First-principles data

[r2SCAN+rVV10] Ba2SeI in R-3m: energy above the convex hull = 0.0 meV per atom, cohesive energy = 4.17 eV atom⁻¹, DOS at EF = 0.47 per eV per atom, unrenormalised electronic heat capacity coefficient = 4.40 mJ/(mol K²), calculated density = 5.17 g/cm³, formation energy per atom including spin-orbit coupling = -2.012 eV atom⁻¹
[r2SCAN] AuZr2S4 in Fd-3m, No. 227: energy above the convex hull = 136 meV per atom, cohesive energy = 5.20 eV atom⁻¹, DOS at EF = 0.47 per eV per atom, unrenormalised electronic heat capacity coefficient = 7.84 mJ/(mol K²), calculated density = 5.55 g/cm³, formation energy per atom including spin-orbit coupling = -1.397 eV atom⁻¹
[r2SCAN] SmMgPt in P-62m (remark: 4f levels left out): energy above the convex hull = 0.0 meV per atom, DOS at EF = 0.81 per eV per atom, unrenormalised electronic heat capacity coefficient = 5.76 mJ/(mol K²), calculated density = 9.32 g/cm³, formation energy per atom including spin-orbit coupling = -0.978 eV atom⁻¹
[r2SCAN] Ba4PdIn in P2_1/m, No. 11: energy above the convex hull = 64 meV per atom, cohesive energy = 2.83 eV atom⁻¹, DOS at EF = 0.93 per eV per atom, unrenormalised electronic heat capacity coefficient = 13.14 mJ/(mol K²), calculated density = 5.15 g/cm³